DFT results

tetragonal Ge4MnS5 (I4, tetragonal), ferromagnetic (110) planes stacked antiferromagnetically / PBEsol (remark: doubtful) / energy relative to the ferromagnetic start 16.27 meV per Mn atom
tetragonal Cu4HfSc (P4/mmm, tetragonal) / r2SCAN / Curie Weiss temperature 84 K
monoclinic AlCuLa (C2/m, monoclinic) / r2SCAN / absorption of a small sphere in water (400 to 700 nm) 18 μm²/μm³ / absorption of a small sphere in water (700 to 1350 nm) 5.6 μm²/μm³
trigonal BaCdCl2H2O2 (P3m1, trigonal) / HSE06 / lowest optical phonon at the zone centre (negative if imaginary) 37.44 cm⁻¹
monoclinic MoReS4 (C2/m, monoclinic), sheet, 2L / LDA / density of states within about 0.2 eV of the Fermi level 0.436 states/eV per atom
MnSeS (R3m) / r2SCAN+rVV10 / bulk modulus 36 GPa
AmP (Fm-3m) / r2SCAN / bulk modulus 70 GPa
NaCo3(HAsO4)2(AsO4) (C2/c) / r2SCAN+U / elastic constant (C44) 29.9 GPa / elastic constant (C55) 48.9 GPa / elastic constant (C66) 40.4 GPa / elastic constant (C15) 9.4 GPa / elastic constant (C25) 0.3 GPa / elastic constant (C35) -8.8 GPa